Computed values

Compound; Symmetry; System; Functional; Remark; Result
Mg2ZnSeS2; Cmc21; Al on Mg's site; r2SCAN with HSE06 band edges; further charges may be stable; "number of unpaired electrons per defect of charge +1 0.00; number of unpaired electrons per defect of charge 0 1"
BaSrAl4S8; C222; +1% biaxial strain in the (100) plane; PBEsol+D3(BJ); -; theoretical direct gap E_g,dir 3.854 eV